r2SCAN meta-GGA predicts that Ni7H8 (space group Fm-3m, No. 225) has a unit-cell volume of 383.4 Å³ and a number of formula units Z of 4.
r2SCAN meta-GGA gives Ge2Bi2S5 (space group Cm, No. 8) a volume of the unit cell (18 atoms) of 457.7 Å³.
RPBE gives beta-quartz GeO2 a cell volume (Z = 3) of 156.7 Å³.
GGA-PBEsol gives GdMnCo4 (space group F-43m, No. 216) (remark: not the ground state) a unit cell volume (24 atoms) of 321.8 Å³ and a volume per atom of 13.41 Å³.